spinel CoFe2O4 (Fd-3m); Boltzmann equation in r2SCAN+U (remark: without scattering by spins); ratio of maximum to minimum directional lattice thermal conductivity at 300 K from the Boltzmann transport equation with r2SCAN+U: 1.00; smallest principal value of the lattice thermal conductivity tensor at 300 K from the Boltzmann transport equation with r²SCAN+U: 22.41 W/(m K); r2SCAN+U direction-averaged lattice thermal conductivity κ_L at 300 K: 22.4 W/(m K) [observed: thermal conductivity 6.28 W/(m K) (inverse spinel, 298 K, approximate value)]